Computed values

compound	space group	case	functional	remark	result
CaCu5-type YCu5	P6/mmm	-	phonons alone in PBEsol, at 300 K	-	electron mean free path at 300 K 10.6 nm
Sn₂Sr₃Ba	Pmc2₁, orthorhombic	-	r2SCAN + SOC	The undoped crystal's own electrons and holes change the coefficient by 10 μV/K or more up to 10¹⁹ per cm³ at 600 K and up to 10²⁰ at 900 K, and the second set's often at heavier doping and lower temperature too. Those values, of which some even have their sign reversed, hang on the gap, and on giving electrons and holes the same relaxation time. r2SCAN usually makes a gap too narrow	ratio of electrical conductivity to relaxation time at 300 K without doping 0.00039 ×10¹⁸ per Ω m s; ratio of electrical conductivity to relaxation time at 600 K without doping 0.072 ×10¹⁸ per Ω m s; ratio of electrical conductivity to relaxation time at 900 K without doping 0.52 ×10¹⁸ per Ω m s
Al₃Pt₂Ru₂Ti	P4mm, tetragonal	-	WC	-	density of states within about 0.2 eV of the Fermi energy 0.312 states/eV per atom
Y5Mo2C7	Cmmm	-	DFT (r2SCAN)	-	imaginary part of the interband dielectric function at 3 eV 13; imaginary part of the interband dielectric function at 5 eV 6.7
molybdenum phosphide (MoP)	I4₁md, tetragonal	-	DFT (r2SCAN)	-	ε1 at 633 nm 13; optical dielectric constant (imaginary part, 633 nm) 19
Ba2InGaO5	Imma	-	r2SCAN + SOC	-	valence-band spin-splitting energy 0.00 meV; valence-band spin-splitting constant 0.00 eV Å; magnitude of the conduction-band spin splitting 0.00 meV; conduction band spin splitting parameter αc 0.00 eV Å
SnB₂O₃F₂	P31m, trigonal	-	DFT (r2SCAN)	-	Sn-site Vzz -17.4 ×10²¹ V/m²; EFG asymmetry parameter η at the Sn site 0.00; B-site Vzz 0.33 ×10²¹ V/m²; EFG asymmetry parameter η at the B site 0.00; absolute value of the nuclear quadrupole coupling constant of boron 0.327 MHz; highest zero-field quadrupole resonance frequency of the B nuclei 0.163 MHz
NiMoB₂	P2₁/m, monoclinic	-	DFT (r2SCAN)	-	absolute value of the nuclear quadrupole coupling constant of nickel 4.80 MHz; highest zero-field quadrupole resonance frequency of the Ni nuclei 2.60 MHz
C₈H₂₀Cu₄N₂O₁₈P₄	P1̄, triclinic	-	r2SCAN+rVV10	-	K/G 2.13; P-wave velocity VP 4.90 km s⁻¹; transverse acoustic velocity 2.64 km s⁻¹; mean sound speed 2.94 km s⁻¹; θD 415 K; minimum lattice thermal conductivity 1.3 W/m-K
AsSe₂	C2/m, monoclinic	free carriers (electrons)	HSE06 + SOC	-	(S²σ/τ)_max at T = 300 K 19 ×10¹⁰ W/(m K² s); (S²σ/τ)_max at T = 600 K 45 ×10¹⁰ W/(m K² s); (S²σ/τ)_max at T = 900 K 67 ×10¹⁰ W/(m K² s)
Al₃CoZr₃Si₂	P6̄2m, hexagonal	-	DFT (r2SCAN)	-	Zr 4d orbital occupancy per atom 3.2; Zr 4d-band center vs. EF (occupied states) -2.55 eV; Co 3d orbital occupancy per atom 7.9; Co 3d-band center vs. EF (occupied states) -2.16 eV; Al 3p orbital occupancy per atom 2.2; Al 3p-band center vs. EF (occupied states) -3.93 eV
Lu3Y5O12	P1	-	DFT (r2SCAN)	-	electron DOS effective mass 0.51 m₀; conduction band effective density of states Nc at 300 K 9.3e+18 cm^-3; energy separation to the next conduction band 0.54 eV; effective mass of holes 5.0 m₀; effective hole mass for density of states calculations 5.8 m₀; effective valence band density of states (300 K) 3.5e+20 cm^-3
YCuAl3	I4mm	-	DFT (r2SCAN)	-	bare conduction-electron plasma energy Ep 4.69 eV; smallest principal Drude plasma energy ħω_p 3.95 eV; energy of the lowest plasmon mode 14.61 eV; solar energy absorption of an opaque layer 40 %; visible light transmission (VLT) through a 10 nm film 18 %; spectral width of the indefinite-permittivity range 0.00 eV
SnTmRbI₆	P312, trigonal	-	r2SCAN+rVV10 shifted to the HSE06 gap	-	refractive index extrapolated to infinite wavelength 2.10; high-frequency relative permittivity 4.39; optical constant n at 589 nm 2.22; long-wavelength birefringence 0.071; 589 nm birefringence 0.105; V-number 11
Al3InSb4	P-43m	-	DFT (r2SCAN)	-	average lattice thermal conductivity at 300 K 22.07 W/m-K; isotropic average of the lattice thermal conductivity tensor at 300 K in the absence of isotopic disorder 22.42 W/m-K
RbCsSiTeS₂	C2/m, monoclinic	-	r2SCAN+rVV10	-	mh* along b 0.81 m₀; hole effective mass at 16 degrees from the direction perpendicular to the ab plane 1.1 m₀; mh* (16° from a) 2.3 m₀